First-principles data

DFT-r2SCAN run on Ba3ScTi2O9 in P-3m1 finished: absorptive part of the interband relative permittivity at 3 eV = 0.15, absorptive part of the interband relative permittivity at 5 eV = 4.8
DFT-r2SCAN run on Y3Rh3InSn2 in Amm2 finished: absorptive part of the interband relative permittivity at 0.5 eV = 44, absorptive part of the interband relative permittivity at 0.75 eV = 33, absorptive part of the interband relative permittivity at 1 eV = 31, absorptive part of the interband relative permittivity at 1.25 eV = 21, absorptive part of the interband relative permittivity at 1.5 eV = 20, absorptive part of the interband relative permittivity at 2 eV = 16
DFT-r2SCAN run on NiSb3 in Im-3 finished: absorptive part of the interband relative permittivity at 0.5 eV = 47, absorptive part of the interband relative permittivity at 0.75 eV = 23, absorptive part of the interband relative permittivity at 1 eV = 13, absorptive part of the interband relative permittivity at 1.25 eV = 34, absorptive part of the interband relative permittivity at 1.5 eV = 39, absorptive part of the interband relative permittivity at 2 eV = 25
DFT-r2SCAN run on Pt5Cu2Au in Pbam finished: absorptive part of the interband relative permittivity at 3 eV = 9.6, absorptive part of the interband relative permittivity at 5 eV = 4.7
DFT-r2SCAN run on Ti6MoRu in I4/mmm finished: absorptive part of the interband relative permittivity at 3 eV = 20, absorptive part of the interband relative permittivity at 5 eV = 9.0
DFT-r2SCAN run on Zr2Sb in P-62m finished: absorptive part of the interband relative permittivity at 3 eV = 11, absorptive part of the interband relative permittivity at 5 eV = 6.6
DFT-r2SCAN run on SmMg2Cu9 in P63/mmc finished: absorptive part of the interband relative permittivity at 0.5 eV = 174, absorptive part of the interband relative permittivity at 0.75 eV = 84, absorptive part of the interband relative permittivity at 1 eV = 46, absorptive part of the interband relative permittivity at 1.25 eV = 26, absorptive part of the interband relative permittivity at 1.5 eV = 15, absorptive part of the interband relative permittivity at 2 eV = 8.4
DFT-r2SCAN run on Ti4ZnSiN2 in P-6m2 finished: absorptive part of the interband relative permittivity at 3 eV = 13, absorptive part of the interband relative permittivity at 5 eV = 9.5
DFT-r2SCAN run on Sc2Pt3Si2 in Pbam finished: absorptive part of the interband relative permittivity at 0.5 eV = 0.92, absorptive part of the interband relative permittivity at 0.75 eV = 1.3, absorptive part of the interband relative permittivity at 1 eV = 14, absorptive part of the interband relative permittivity at 1.25 eV = 23, absorptive part of the interband relative permittivity at 1.5 eV = 19, absorptive part of the interband relative permittivity at 2 eV = 27
DFT-r2SCAN run on YScMg2Pd4 in R-3m finished: absorptive part of the interband relative permittivity at 3 eV = 6.4, absorptive part of the interband relative permittivity at 5 eV = 6.9
DFT-r2SCAN run on Pt2GaGe in Pmmn finished: absorptive part of the interband relative permittivity at 3 eV = 9.5, absorptive part of the interband relative permittivity at 5 eV = 8.5
DFT-r2SCAN run on YSc3Ni8 in P3m1 finished: absorptive part of the interband relative permittivity at 3 eV = 13, absorptive part of the interband relative permittivity at 5 eV = 7.8
DFT-r2SCAN run on Mg2Ag6Zn3 in C2/m finished: absorptive part of the interband relative permittivity at 0.5 eV = 79, absorptive part of the interband relative permittivity at 0.75 eV = 51, absorptive part of the interband relative permittivity at 1 eV = 28, absorptive part of the interband relative permittivity at 1.25 eV = 17, absorptive part of the interband relative permittivity at 1.5 eV = 14, absorptive part of the interband relative permittivity at 2 eV = 11
DFT-r2SCAN run on Ca2NiP2 in C2/m finished: absorptive part of the interband relative permittivity at 0.5 eV = 6.8, absorptive part of the interband relative permittivity at 0.75 eV = 11, absorptive part of the interband relative permittivity at 1 eV = 9.6, absorptive part of the interband relative permittivity at 1.25 eV = 7.7, absorptive part of the interband relative permittivity at 1.5 eV = 12, absorptive part of the interband relative permittivity at 2 eV = 10
DFT-r2SCAN run on Co3Ir in Pmmn finished: absorptive part of the interband relative permittivity at 0.5 eV = 43, absorptive part of the interband relative permittivity at 0.75 eV = 37, absorptive part of the interband relative permittivity at 1 eV = 33, absorptive part of the interband relative permittivity at 1.25 eV = 36, absorptive part of the interband relative permittivity at 1.5 eV = 46, absorptive part of the interband relative permittivity at 2 eV = 39
DFT-r2SCAN run on Ag2Zn9Ga in P4/mmm finished: absorptive part of the interband relative permittivity at 0.5 eV = 157, absorptive part of the interband relative permittivity at 0.75 eV = 93, absorptive part of the interband relative permittivity at 1 eV = 53, absorptive part of the interband relative permittivity at 1.25 eV = 31, absorptive part of the interband relative permittivity at 1.5 eV = 19, absorptive part of the interband relative permittivity at 2 eV = 9.2